With r²SCAN+rVV10, we obtain for C7H7CaNO6 [C2/c] a shortest O–H bond length of 0.98 Å, a shortest C–H bond length of 1.08 Å, a shortest C–O bond length of 1.26 Å, a shortest C–N bond length of 1.33 Å, a d$_{NN}$(C–C) of 1.39 Å and a shortest Ca–O bond length of 2.31 Å.